| compound | theory | cell volume [Å³] | number of atoms in the cell |
|---|---|---|---|
| monoclinic AgCNS | HSE06 | 642.5 | 32 |